Simulation summary

Compound  Space group  Theory  Result
Au3InGa7  R-3c  r2SCAN  unscreened intraband plasma energy 5.03 eV; lowest unscreened intraband plasma energy over electric-field directions 4.97 eV; lowest plasmon energy ħω_pl 13.89 eV; −ε1/ε2 at 633 nm 0.78; solar-weighted absorptance of an optically thick sample 24 %; T_lum (film thickness 10 nm) 13 %
copper scandium telluride (Cu4ScTe4)  I-42m  r2SCAN  unscreened intraband plasma energy 2.56 eV; lowest plasmon energy ħω_pl 15.13 eV; solar-weighted absorptance of an optically thick sample 69 %; T_lum (film thickness 10 nm) 53 %; width of the hyperbolic frequency range 0.00 eV; ⟨ε2^inter⟩ (800–2500 nm) 3.0
B2 HoCd  -  r2SCAN  unscreened intraband plasma energy 4.43 eV; lowest plasmon energy ħω_pl 12.49 eV; solar-weighted absorptance of an optically thick sample 47 %; T_lum (film thickness 10 nm) 30 %; ⟨ε2^inter⟩ (800–2500 nm) 15
MgFeRh2 intermetallic  Fm-3m  r2SCAN  unscreened intraband plasma energy 4.91 eV; lowest plasmon energy ħω_pl 8.11 eV; solar-weighted absorptance of an optically thick sample 41 %; T_lum (film thickness 10 nm) 15 %; ⟨ε2^inter⟩ (800–2500 nm) 18
Zr2Ti5Co2Rh intermetallic  P4/mbm  r2SCAN  unscreened intraband plasma energy 2.47 eV; lowest unscreened intraband plasma energy over electric-field directions 1.91 eV; lowest plasmon energy ħω_pl 15.17 eV; solar-weighted absorptance of an optically thick sample 39 %; T_lum (film thickness 10 nm) 18 %; width of the hyperbolic frequency range 0.00 eV
La2Cu3GaSn4 intermetallic  P-4m2  r2SCAN  unscreened intraband plasma energy 3.07 eV; lowest unscreened intraband plasma energy over electric-field directions 1.52 eV; lowest plasmon energy ħω_pl 13.18 eV; −ε1/ε2 at 633 nm 0.08; solar-weighted absorptance of an optically thick sample 39 %; T_lum (film thickness 10 nm) 20 %
Sc4Ru2CuIn intermetallic  R-3m  r2SCAN  unscreened intraband plasma energy 4.26 eV; lowest unscreened intraband plasma energy over electric-field directions 4.18 eV; lowest plasmon energy ħω_pl 13.53 eV; solar-weighted absorptance of an optically thick sample 45 %; T_lum (film thickness 10 nm) 29 %; width of the hyperbolic frequency range 0.00 eV
SrMgAg2Al intermetallic  I-4m2  r2SCAN  unscreened intraband plasma energy 5.64 eV; lowest unscreened intraband plasma energy over electric-field directions 4.47 eV; lowest plasmon energy ħω_pl 8.57 eV; −ε1/ε2 at 633 nm 2.1; solar-weighted absorptance of an optically thick sample 23 %; T_lum (film thickness 10 nm) 43 %
ScMgCu4Zn2 intermetallic  P4/mmm  r2SCAN  unscreened intraband plasma energy 5.96 eV; lowest plasmon energy ħω_pl 13.22 eV; −ε1/ε2 at 633 nm 0.89; solar-weighted absorptance of an optically thick sample 31 %; T_lum (film thickness 10 nm) 35 %; width of the hyperbolic frequency range 0.00 eV
α-Mn-type Hf5Re24  -  r2SCAN  unscreened intraband plasma energy 1.74 eV; solar-weighted absorptance of an optically thick sample 40 %; T_lum (film thickness 10 nm) 11 %; ⟨ε2^inter⟩ (800–2500 nm) 48
FeRh3Ga2 intermetallic  P-3m1  r2SCAN  unscreened intraband plasma energy 3.98 eV; lowest unscreened intraband plasma energy over electric-field directions 3.74 eV; lowest plasmon energy ħω_pl 19.15 eV; solar-weighted absorptance of an optically thick sample 48 %; T_lum (film thickness 10 nm) 19 %; width of the hyperbolic frequency range 0.00 eV
ZrCu2Cd intermetallic  Fm-3m  r2SCAN  unscreened intraband plasma energy 4.33 eV; lowest plasmon energy ħω_pl 12.70 eV; −ε1/ε2 at 633 nm 0.12; solar-weighted absorptance of an optically thick sample 48 %; T_lum (film thickness 10 nm) 39 %; ⟨ε2^inter⟩ (800–2500 nm) 27
Ca2AgZn3 intermetallic  Cm  r2SCAN  unscreened intraband plasma energy 4.29 eV; lowest unscreened intraband plasma energy over electric-field directions 3.79 eV; lowest plasmon energy ħω_pl 11.09 eV; −ε1/ε2 at 633 nm 0.71; solar-weighted absorptance of an optically thick sample 30 %; T_lum (film thickness 10 nm) 28 %
Y3RuIn5  P-62m  r2SCAN  unscreened intraband plasma energy 3.19 eV; lowest unscreened intraband plasma energy over electric-field directions 2.92 eV; lowest plasmon energy ħω_pl 12.59 eV; solar-weighted absorptance of an optically thick sample 48 %; T_lum (film thickness 10 nm) 23 %; width of the hyperbolic frequency range 0.00 eV
Co2FeSi  P4/mmm  r2SCAN  unscreened intraband plasma energy 5.72 eV; lowest plasmon energy ħω_pl 19.35 eV; solar-weighted absorptance of an optically thick sample 44 %; T_lum (film thickness 10 nm) 19 %; width of the hyperbolic frequency range 0.00 eV; ⟨ε2^inter⟩ (800–2500 nm) 17
BaPd3Pt2 intermetallic  P6/mmm  r2SCAN  unscreened intraband plasma energy 4.26 eV; lowest unscreened intraband plasma energy over electric-field directions 3.32 eV; lowest plasmon energy ħω_pl 7.18 eV; −ε1/ε2 at 633 nm 0.42; solar-weighted absorptance of an optically thick sample 38 %; T_lum (film thickness 10 nm) 25 %
TiPd6Tl intermetallic  P4/mmm  r2SCAN  unscreened intraband plasma energy 3.36 eV; lowest unscreened intraband plasma energy over electric-field directions 2.72 eV; solar-weighted absorptance of an optically thick sample 37 %; T_lum (film thickness 10 nm) 11 %; width of the hyperbolic frequency range 0.00 eV; ⟨ε2^inter⟩ (800–2500 nm) 37
iron aluminum germanide (Fe2AlGe)  Pm-3m  r2SCAN  unscreened intraband plasma energy 3.04 eV; lowest plasmon energy ħω_pl 20.47 eV; solar-weighted absorptance of an optically thick sample 48 %; T_lum (film thickness 10 nm) 28 %; ⟨ε2^inter⟩ (800–2500 nm) 29
tungsten cobalt boride (W2Co21B6)  Fm-3m  r2SCAN  unscreened intraband plasma energy 2.48 eV; −ε1/ε2 at 633 nm 0.04; solar-weighted absorptance of an optically thick sample 39 %; T_lum (film thickness 10 nm) 18 %; ⟨ε2^inter⟩ (800–2500 nm) 49
LaSc4Ag5  P4/mmm  r2SCAN  unscreened intraband plasma energy 4.44 eV; lowest unscreened intraband plasma energy over electric-field directions 2.93 eV; lowest plasmon energy ħω_pl 11.10 eV; −ε1/ε2 at 633 nm 0.33; solar-weighted absorptance of an optically thick sample 39 %; T_lum (film thickness 10 nm) 44 %
Ti2FeRh intermetallic  P4/mmm  r2SCAN  unscreened intraband plasma energy 4.90 eV; lowest unscreened intraband plasma energy over electric-field directions 4.82 eV; lowest plasmon energy ħω_pl 13.19 eV; −ε1/ε2 at 633 nm 0.02; solar-weighted absorptance of an optically thick sample 42 %; T_lum (film thickness 10 nm) 23 %
NiCu4Zn15 intermetallic  P4/mmm  r2SCAN  unscreened intraband plasma energy 8.17 eV; lowest unscreened intraband plasma energy over electric-field directions 7.86 eV; lowest plasmon energy ħω_pl 12.59 eV; −ε1/ε2 at 633 nm 0.97; solar-weighted absorptance of an optically thick sample 23 %; T_lum (film thickness 10 nm) 20 %
YCu9In2 intermetallic  R-3m  r2SCAN  unscreened intraband plasma energy 4.77 eV; lowest unscreened intraband plasma energy over electric-field directions 4.50 eV; lowest plasmon energy ħω_pl 12.44 eV; −ε1/ε2 at 633 nm 0.66; solar-weighted absorptance of an optically thick sample 28 %; T_lum (film thickness 10 nm) 26 %
Ta14NbW intermetallic  Cmmm  r2SCAN  unscreened intraband plasma energy 6.88 eV; lowest unscreened intraband plasma energy over electric-field directions 5.87 eV; lowest plasmon energy ħω_pl 22.24 eV; −ε1/ε2 at 633 nm 0.38; solar-weighted absorptance of an optically thick sample 32 %; T_lum (film thickness 10 nm) 40 %